r²SCAN predicts that Ca2MgCu (Cmcm, orthorhombic) has a Mg quadrupolar coupling constant C_Q (absolute value) of 1.78 MHz, a highest Mg NQR frequency of 0.485 MHz, a V_zz(Cu) of 1.24 ×10²¹ V/m², a quadrupole asymmetry parameter for copper of 0.87, a Cu quadrupolar coupling constant C_Q (absolute value) of 6.61 MHz and a highest Cu NQR frequency of 3.69 MHz.
r2SCAN with spin–orbit coupling predicts that Ti3VCo2 (P4/mmm, tetragonal) has an orbital moment of V for c-axis magnetisation of -0.019 μB, an orbital moment of Co for c-axis magnetisation of 0.038 μB, a V orbital magnetic moment (spin quantization axis along a) of -0.019 μB and a Co orbital magnetic moment (spin quantization axis along a) of 0.038 μB.
r²SCAN predicts that BaZn2Sn2O7 (I4/mmm, tetragonal) has a hull distance of 75 meV atom⁻¹, a cohesive energy E_c of 4.58 eV/atom, a theoretical density of 6.87 g/cm^3 and a spin-orbit-corrected formation energy per atom of -1.960 eV/atom.
r²SCAN gives Rb10Au4Se (R-3m) a number of interstitial electrons per formula unit of 0.12.
HSE gives CoAl2Si (P6_3/mmc, hexagonal) a theoretical band gap of 0.00 eV.
r²SCAN predicts that Y3NCl6 (P-1, triclinic) has a theoretical direct gap E_g^dir of 4.21 eV.
r²SCAN gives Ti3Mn2Pt (P4/mmm, tetragonal) a median phonon energy weighted by contribution to the resistivity at 77 K of 12 meV.
GAM gives TiSiO4 (P6_3mc, hexagonal) a formation enthalpy of -2.64 eV/atom.
r²SCAN predicts that YPd2ZnGa2 (P-3m1, trigonal) has an imaginary part of the interband dielectric function at 0.5 eV of 67, an imaginary part of the interband dielectric function at 0.75 eV of 52, an imaginary part of the interband dielectric function at 1 eV of 30, an imaginary part of the interband dielectric function at 1.25 eV of 19, an imaginary part of the interband dielectric function at 1.5 eV of 19 and an imaginary part of the interband dielectric function at 2 eV of 14.
r²SCAN predicts that YHfZr2N4 (R3m) has a DOS(E_F) (with SOC) of 0.29 per eV per atom and a cohesion energy calculated with SO coupling of 7.00 eV/atom.
GGA-PBEsol gives NiRhPdGa (F-43m, cubic) ((001) in-plane biaxial strain of +2%) a mean atomic volume of 13.1 Å³ per atom.
GGA-PBEsol predicts that cubic Na3Sb (Fm-3m, cubic) (uniaxial [001] strain of +1%, laterally clamped) has a minimum optical phonon frequency ω_min at the Γ point (imaginary modes negative) of 82.10 cm⁻¹.
r²SCAN predicts that PtGe2 (Pnnm, orthorhombic) (300 K) (remark: metallic, and in good metals electrons carry most of the heat; the lattice part leaves out scattering by electrons, so may be too high) has an electronic heat conductivity λ_e at 300 K by the Wiedemann–Franz–Lorenz law of 27 W m-1 K-1, a phonon thermal conductivity (κ_ph) of 7.0 W m-1 K-1, an isotopically pure κ_ph of 7.0 W m-1 K-1, a κ_ph with boundary scattering for 100 nm grains of 3.9 W m-1 K-1, a phonon thermal diffusivity D_ph of 3.1 mm²/s, an isochoric heat capacity Cv of 2.23 MJ/(m³ K) and a C_v-weighted anharmonic phonon linewidth as % of frequency of 2.0.
r2SCAN+U gives Ba2YCo2F11 (P3_2, trigonal) a hull distance of 69 meV atom⁻¹ and a theoretical density of 4.93 g/cm^3.
r2SCAN+rVV10 predicts that CdSe (P4_2/mnm, tetragonal) has a m_e* of 0.12 m_0. In the lab, CdSe (phase not stated) shows an electron mass of 0.13 m_e (300 K, zincblende and wurtzite not distinguished).
HSE predicts that In replacing Cd in ordered Hg0.5Cd0.5Te (P-4m2, tetragonal) (remark: further charges may be stable) has a trap level E_t − E_v (1+/0) of 0.72 eV and a trap depth E_c − E_t (1+/0) of 0.00 eV.